DFT results

Pd2PtCo [Pmm2] by DFT (PBEsol) => unit cell volume 55.29 Å³, number of formula units Z 1
NbMo2O8F [P21/m] by HSE06+D3 => unit cell volume (Z = 2) 302.6 Å³, volume per atom 12.61 Å³
Co4Sb4SeS3 [R3] by hybrid DFT (HSE06) => unit cell volume (hexagonal axes) 600.2 Å³, number of formula units Z 3
ZrMoSe4 [P-6m2] by DFT-LDA => unit cell volume (Z = 1) 127.4 Å³
RbMoSeO6 [P312] by PBEsol+U => unit cell volume 142.8 Å³, number of formula units Z 1
diamond cubic Si [Fd-3m] by DFT (r2SCAN) => unit cell volume 161.4 Å³, number of atoms in the cell 8
MgCd3O4 [Pm-3m] by DFT (PBEsol) => unit cell volume (8 atoms) 99.03 Å³
HgSbP [P3m1] by r2SCAN+D4 => unit cell volume (Z = 1) 88.59 Å³
Pb3S2Se [P-3m1] by DFT (r2SCAN) => unit cell volume 164.0 Å³, number of formula units Z 1
NbTaP2 [P-6m2] by vdW-DF-C09 => unit cell volume 62.82 Å³, number of formula units Z 1, volume per atom 15.70 Å³
Pt2Ta3 [I4/mmm] by DFT (r2SCAN) => unit cell volume 169.5 Å³, number of formula units Z 2
BiNi2Hf5 [I4/mcm] by DFT (r2SCAN) => unit cell volume (Z = 4) 637.4 Å³
Ag24SbP7Se32 [Cm] by HSEsol => unit cell volume (128 atoms) 3090 Å³
Al4CuCo3 [P2/m] by mBEEF => unit cell volume 94.13 Å³, number of atoms in the cell 8
orthorhombic CsSnBr3 [Pnma] by HSE06+D3 => unit cell volume (Z = 4) 749.8 Å³
CuLuS2 [P2_1/c] by r2SCAN+rVV10 => unit cell volume (16 atoms) 280.8 Å³
CsCd4Bi3 [P4/mmm] by DFT-LDA (remark: doubtful: it relaxed to a cell whose proportions differ from the given one's by over 8%) => unit cell volume (Z = 1) 249.7 Å³, volume per atom 31.21 Å³
RuTiBa2O6 [P4/mmm] by DFT (r2SCAN) => unit cell volume (10 atoms) 127.2 Å³
Mg26SiSe27 [Fm-3m] by DFT (r2SCAN) => unit cell volume 4432 Å³, number of atoms in the cell 216
AlGaIn2N4 [Pm] by optB88-vdW => unit cell volume (8 atoms) 108.5 Å³
Ag2SrTe2 [I4/mmm] by DFT (PBEsol) (remark: doubtful: it relaxed to a cell whose proportions differ from the given one's by over 8%) => unit cell volume 265.0 Å³, number of formula units Z 2
NbTiGe4 [F222] by DFT (PBE) => unit cell volume (Z = 4) 396.6 Å³
NiHgO2 [R-3m] by r2SCAN+U => unit cell volume (hexagonal axes, Z = 3) 155.3 Å³, volume per atom 12.94 Å³
ZrNa2Te3 [C2/m] by DFT (PBE) => unit cell volume 733.4 Å³, number of atoms in the cell 24, volume per atom 30.56 Å³